Calculated properties

| Crystal | Space group | System | Method | Remark | Result |
|---|---|---|---|---|---|
| HfMoSe₈Sn₂ | C2/m, no. 12 | ultrathin sheet, layer count 2 | LDA | not the ground state | density of electronic states g(E) within roughly 0.2 eV on either side of the Fermi level 0.524 states/eV per atom; largest on-site spin moment 0.005 μB |
| NbSiTi | Fmmm, no. 69 | - | LDA | - | density of electronic states g(E) within roughly 0.2 eV on either side of the Fermi level 0.706 states/eV per atom |
| Mo₃Ta₄ | P6/mmm, no. 191 | cell parameters taken from Ta₄Cr₃ | HSE06 | - | density of electronic states g(E) within roughly 0.2 eV on either side of the Fermi level 0.790 states/eV per atom |
| Ag₃AlLa₂Sn₄ | P4̄m2, no. 115 | - | PBEsol | - | density of electronic states g(E) within roughly 0.2 eV on either side of the Fermi level 0.262 states/eV per atom |
| Nb₃Ti₄ | I4/mmm, no. 139 | - | r2SCAN+D3(BJ) | - | density of electronic states g(E) within roughly 0.2 eV on either side of the Fermi level 1.689 states/eV per atom |
| AlB2-type B₂Zr | P6/mmm, no. 191 | uniaxial strain ε = -2% along [0001] | MS-PBEl | - | density of electronic states g(E) within roughly 0.2 eV on either side of the Fermi level 0.109 states/eV per atom; energy relative to the unstrained structure 5.321 meV/atom; σ (uniaxial, tension positive) -8.020 GPa |
| Al₃Ru₂Zn | P4/mmm, no. 123 | (101)-oriented surface, d_slab = 11.7 Å | r2SCAN-L | - | density of electronic states g(E) within roughly 0.2 eV on either side of the Fermi level 0.313 states/eV per atom |
| Cd₃Sb₂ | P3̄m1, no. 164 | - | LDA | - | density of electronic states g(E) within roughly 0.2 eV on either side of the Fermi level 0.363 states/eV per atom |
| Ba₂LaO₃ | Immm, no. 71 | (010)-oriented surface, d_slab = 10.6 Å | BEEF-vdW | - | density of electronic states g(E) within roughly 0.2 eV on either side of the Fermi level 0.442 states/eV per atom |
| MoNZr | P4/nmm, no. 129 | at 12 GPa | r2SCAN | - | density of electronic states g(E) within roughly 0.2 eV on either side of the Fermi level 0.386 states/eV per atom |
| Ga₂Pu | P6/mmm, no. 191 | under biaxial strain of +0.75% in the (112̄0) plane | WC | - | density of electronic states g(E) within roughly 0.2 eV on either side of the Fermi level 1.930 states/eV per atom; Fermi-surface average of vF 1.474 10⁵ m/s; spin polarization around the Fermi energy 68.77 %; largest on-site spin moment 4.980 μB |
| PPdRh | P4/nmm, no. 129 | - | r2SCAN | - | density of electronic states g(E) within roughly 0.2 eV on either side of the Fermi level 0.166 states/eV per atom; G_VRH 60.30 GPa; E_VRH 162.6 GPa; elastic tensor component C11 249.4 GPa; elastic tensor component C12 144.4 GPa; elastic tensor component C13 120.2 GPa |